Calculated properties

| crystal | method | work of separation [J m⁻²] | shortest nearest-neighbour distance across the interface [Å] | interface dipole [eV] |
|---|---|---|---|---|
| molybdenum disulfide (0001) (P63/mmc) deposited on hafnium oxide (101) (P42/nmc) | r²SCAN+rVV10 | 0.37 | 3.02 | 0.01 |